Computed values

1. AgCu3I4 in P-43m: r2SCAN+rVV10 volume of the unit cell 212.4 Å³, number of atoms in the cell 8, volume per atom 26.55 Å³
2. TiNbO4 in Cmmm: r²SCAN conventional cell volume (12 atoms) 133.3 Å³, volume per atom 11.11 Å³
3. SnO2 in Pnma: r2SCAN+rVV10 unit cell volume (Z = 4) 153.7 Å³
4. Ta2P3 in P-6m2: HSE06 unit-cell volume (Z = 1) 83.37 Å³
5. LiMg2Sn in Fm-3m: r²SCAN unit cell volume 341.8 Å³, number of formula units Z 4
6. CsAgO in I4/mmm: MACE-MPA-0 (machine-learned potential) unit-cell volume (24 atoms) 676.9 Å³, volume per atom 28.21 Å³
7. Sr2SnNbO6 in P4/mmm: PBE cell volume (Z = 1) 139.2 Å³, volume per atom 13.92 Å³
8. NiCr3O6 in P1: r2SCAN+U unit-cell volume (Z = 1) 96.40 Å³